## rhombohedral Pd12BaB6 in R-3m
r2SCAN results
mean Bader charge (Ba): 1.41 e
mean Bader charge (Pd): -0.16 e
mean Bader charge (B): 0.08 e

## orthorhombic Rb2P3 in Fmmm
r²SCAN with spin–orbit coupling results
remark: The undoped crystal's own electrons and holes change the coefficient by 10 μV/K or more up to 10¹⁸ per cm³ at 900 K, and the second set's often at heavier doping and lower temperature too. Those values hang on the gap, and on giving electrons and holes the same relaxation time. r2SCAN usually makes a gap too narrow. HSE06 gives these bands a gap of 1.35 eV
undoped Seebeck coefficient with scattering by density of states (600 K): -280 μV/K
undoped Seebeck coefficient with scattering by density of states (900 K): -152 μV/K

## orthorhombic AuCa2N in Cmcm
r2SCAN results
mean on site force constant (Ca): 108 N/m
mean on site force constant (Au): 46 N/m
mean on site force constant (N): 112 N/m

## KMg2BO3Br2 in R32
SevenNet-0 (machine-learned potential) results
bulk modulus: 23 GPa

## tetragonal Y5SbTe4 in I4/mmm
r²SCAN+rVV10 results
nearest neighbours (Y–Sb): 2.95 Å
nearest neighbours (Y–Te): 3.06 Å

## triclinic W2AlMnO8 in P-1
r²SCAN+U results
nearest neighbours (W–O): 1.80 Å
nearest neighbours (Al–O): 1.81 Å
nearest neighbours (Mn–O): 2.01 Å

## cubic Ni5Lu3O12 in Ia-3d
r²SCAN+U results
bulk modulus: 173 GPa

## cubic YLiTl2I6 in Fm-3m
LDA results
lowest optical phonon at the zone centre (negative if imaginary): -45.77 cm⁻¹
mean electronic relative permittivity: 5.585
long-wavelength refractive index (mean over directions): 2.363
birefringence (extraordinary less ordinary index): 0.000

## tetragonal ZnEuAsF in P4/nmm
HSE06 results
calculated band gap: 1.3 eV

## tetragonal rutile SnO2, defect pair of a zinc atom occupying a tin lattice site and a zinc atom occupying a tin lattice site
PBE0 results
remark: the host may rearrange around Zn_Sn–Zn_Sn(-2)
transition level above valence band (-2/-3): 2.63 eV

## orthorhombic TaFeBa4O8 in Cmmm, calculated at 300 K
r²SCAN+U results
lattice thermal conductivity within one 100 nm grain (a): 3.6 W/(m K)
lattice thermal conductivity within one 100 nm grain (b): 2.1 W/(m K)
lattice thermal conductivity within one 100 nm grain (c): 3.4 W/(m K)

## trigonal Ir2Ru in P-3m1
r2SCAN results
field gradient's asymmetry (Ru): 0.00

## trigonal Mn2HF3 in P-3m1
HSE06 results
frequency of the strongest Raman line in HSE06: 1113 cm⁻¹
scattering efficiency of the strongest Raman line above 50 cm⁻¹ in HSE06: 22.6 10⁻⁹ per cm and steradian
scattering efficiency of all the Raman lines above 50 cm⁻¹, longitudinal ones aside, in HSE06: 53.8 10⁻⁹ per cm and steradian
share of the strongest Raman line in the spectrum's area, in HSE06: 42 %
highest vibration at Γ, without the longitudinal shift, in HSE06: 1113 cm⁻¹

## tetragonal Ni7SiAs2P2 in I4/mmm
r2SCAN results
states at the Fermi level per eV per atom of its element (Ni 3d): 0.33
states at the Fermi level per eV per atom of its element (Si 3p): 0.18
states at the Fermi level per eV per atom of its element (As 4s): 0.067
states at the Fermi level per eV per atom of its element (As 4p): 0.39
states at the Fermi level per eV per atom of its element (P 3p): 0.24

## RbBe2F5 in C2, at 300 K
r2SCAN results
frequency below which heat is carried in 100 nm grains (90%): 500 cm-1

## triclinic C15H7FO2 in P-1
r²SCAN+rVV10 results
elastic constant (C44): 8.2 GPa
elastic constant (C55): 5.9 GPa
elastic constant (C66): 4.9 GPa
elastic constant (C14): -0.2 GPa
elastic constant (C15): 1.8 GPa
elastic constant (C16): -0.8 GPa

## tetragonal ZnRh4Y3 in P4/mmm
r2SCAN results
interband ε2 (0.5 eV): 68
interband ε2 (0.75 eV): 45
interband ε2 (1 eV): 35
interband ε2 (1.25 eV): 24
interband ε2 (1.5 eV): 19
interband ε2 (2 eV): 12

## tetragonal PtCo4 in I4/m
PBEsol results
current weighted mean free path at 300 K: 40 nm
currents spin polarisation towards the majority: 86 %

## monoclinic ZrPu3Rb2O12 in Cm
HSE06 results
calculated band gap: 2.0 eV

## Li2Ca2Si2O7 in P6122
r2SCAN results
isochoric specific heat at 298 K: 0.849 J/(g K)

## tetragonal Al4Cu3La2Mg in P-4m2, (100) in-plane biaxial strain of -1.2%
HSE06 results
density of states within about 0.2 eV of the Fermi level: 0.508 states/eV per atom

## rhombohedral Cu5Mg in R32
r2SCAN results
mean Bader charge (Mg): 1.58 e
mean Bader charge (Cu): -0.32 e

## monoclinic CoKRbO3 in P21/m
HSE06 results
sizes of the largest moments within atomic spheres (Co): 2.13 μB
sizes of the largest moments within atomic spheres (O): 0.49 μB

## orthorhombic Pb2PdLa in Cmcm, same cell size and shape as LaPdSn2
PBEsol results
density of states within about 0.2 eV of the Fermi level: 0.462 states/eV per atom